TASK predicts that GaAsO4 (#65) has a calculated Eg^dir − Eg (TASK) of 0.00 eV.

TASK gives HgAg2SiSe4 (#121) a calculated Eg^dir − Eg (TASK) of 0.09 eV.

TASK predicts that ordered In0.5Ga0.5P (#115) has a calculated Eg^dir − Eg (TASK) of 0.00 eV.

TASK gives PbCl2-type BaBrCl (#62) a calculated Eg^dir − Eg (TASK) of 0.06 eV.